Computed values

Task: estimate the DFT (PBE) result for Cu3S4 (space group P-4).
Answer: magnetic moment per atom 0.00 Bohr magnetons per atom

Q: What does r²SCAN+rVV10 give for monoclinic GdWO₃N (space group Cc)?
A: The magnetic moment per atom is 0.00 Bohr magnetons per atom.

Task: estimate the r²SCAN+rVV10 result for triclinic Ag₃Au₃Sb₂S₆ (space group P1).
Answer: magnetic moment per atom 0.00 Bohr magnetons per atom

Task: estimate the DFT (PBE) result for orthorhombic tungsten diphosphide (WP₂) (space group Cmc2₁).
Answer: magnetic moment per atom 0.00 Bohr magnetons per atom

Q: What does r²SCAN+rVV10 give for cubic thallium indium sulfide (TlInS₂) (space group Fd-3m)?
A: The magnetic moment per atom is 0.00 Bohr magnetons per atom.

Task: estimate the r2SCAN meta-GGA result for beta-copper(I) antimonide.
Answer: magnetic moment per atom 0.00 Bohr magnetons per atom

Task: estimate the r²SCAN+U result for hexagonal BaMg₂Mo₃O₁₂ (space group P6₃/m).
Answer: magnetic moment per atom 0.00 Bohr magnetons per atom

Q: What does r2SCAN meta-GGA give for B2 LaMg (space group Pm-3m)?
A: The magnetic moment per atom is 0.00 Bohr magnetons per atom.

Task: estimate the r2SCAN meta-GGA result for MgCd2As2 (space group P-3m1).
Answer: magnetic moment per atom 0.00 Bohr magnetons per atom

Task: estimate the r²SCAN+U+rVV10 result for hexagonal W₂I₃Cl₃ (space group P-62m).
Answer: magnetic moment per atom 0.00 Bohr magnetons per atom

Q: What does r²SCAN+rVV10 give for tetragonal KZnAl₂As₃ (space group P4₂/mmc)?
A: The magnetic moment per atom is 0.00 Bohr magnetons per atom.

Task: estimate the r2SCAN meta-GGA result for orthorhombic Tl₂U₂O₇ (space group Imma).
Answer: magnetic moment per atom 0.00 Bohr magnetons per atom